First-principles data

1. triclinic BaAu6Al2Sn2 intermetallic (P-1, no. 2): r2SCAN DOS at E_F 0.33 per eV per atom
2. monoclinic VZn13 intermetallic (C2/m, no. 12): r2SCAN DOS at E_F 0.26 per eV per atom
3. hexagonal lanthanum titanium antimonide (La3TiSb5) (P63/mcm, no. 193): r2SCAN+rVV10 DOS at E_F 0.31 per eV per atom
4. hexagonal Ba4CaInAl5 intermetallic (P-6m2, no. 187): r2SCAN DOS at E_F 0.58 per eV per atom